Computed values

- GdSbO$_2$Br$_2$ [#99]: r²SCAN+rVV10 shifted to the HSE06 gap long-wavelength refractive index 2.36, high-frequency dielectric constant ε$_∞$ 5.58, n at 589 nm 2.48, long-wavelength Δn 0.147, 589 nm birefringence 0.166, direct absorption onset at α = 1 μm⁻¹ 3.29 eV
- Rb$_3$Y$_3$PtO$_8$ [#166]: r²SCAN shifted to the HSE06 gap long-wavelength refractive index 1.88, high-frequency dielectric constant ε$_∞$ 3.54, n at 589 nm 1.92, long-wavelength Δn 0.124, 589 nm birefringence 0.140, Abbe number V$_d$ 29